Computed values

| compound | space group | theory | result |
|---|---|---|---|
| Au2AgGe | P4/mmm, no. 123 | r2SCAN | elastic stiffness constant C11 117 GPa; elastic stiffness constant C12 109 GPa; elastic stiffness constant C13 106 GPa; elastic stiffness constant C33 164 GPa; elastic stiffness constant C44 17.7 GPa; elastic stiffness constant C66 41.9 GPa |
| Pb2CdI6 | P-31m | HSE06+D3 | computed Eg 2.91 eV |